With r2SCAN+rVV10, we obtain for CdBeTe2 in #31 a K/G of 2.10, a longitudinal elastic wave velocity (vl) of 3.79 km s⁻¹, a shear wave velocity of 2.04 km s⁻¹, an average elastic wave velocity vm of 2.28 km s⁻¹, a Debye characteristic temperature of 224 K and a κL,min of 0.48 W/m·K.
Calculations on Sr2Ca6IrPd in #225 with r²SCAN yield a μ0M of 0.041 T.
Calculations on PuRuB4 in #55 with r²SCAN yield a bulk modulus B0 of 229 GPa.
Calculations on Pd9InSn2 in #123 with r²SCAN yield a first-neighbor distance r(Pd–Sn) of 2.81 angstrom, a minimum Pd–Pd interatomic distance of 2.82 angstrom and a first-neighbor distance r(Pd–In) of 2.83 angstrom.
Calculations on Cu2MnSiS3Se in Cm with LDA yield a volume of 18.2 A^3/atom.
With r²SCAN, we obtain for InAlSeS2 in #9 (temperature: 300) a lattice thermal conductivity along the most conductive direction at room temperature (BTE, r2SCAN) of 4.37 W/m·K, an average lattice thermal conductivity κL at room temperature without isotope scattering (Boltzmann transport equation, r2SCAN) of 3.34 W/m·K, a four-phonon contribution to the total scattering rate of heat-carrying phonons at room temperature (BTE, r2SCAN) of 6.6 %, a phonon mean free path at 50% cumulative lattice thermal conductivity at room temperature (BTE, r2SCAN) of 110.6 nm, a κph,a (300 K, r2SCAN BTE) of 3.04 W/m·K and a r2SCAN lattice thermal conductivity κL in the b direction at room temperature from the phonon Boltzmann equation of 3.16 W/m·K.
With r²SCAN, we obtain for MoMn2P in Cmcm a principal component of the electric field gradient at the molybdenum site of 1.89 ×10²¹ V/m², an EFG asymmetry parameter η at the Mo site of 0.30, a modulus of the molybdenum nuclear quadrupole coupling e²Qq/h of 1.00 MHz, a highest-frequency Mo NQR line of 0.296 MHz, a principal component of the electric field gradient at the manganese site of -1.21 ×10²¹ V/m² and an EFG asymmetry parameter η at the Mn site of 0.85.
With r2SCAN+rVV10 shifted to the HSE06 gap, we obtain for K2YbMgBi2 in #115 a n⊥c (λ = 589 nm) of 2.61 and a n (E ∥ c, λ = 589 nm) of 2.65.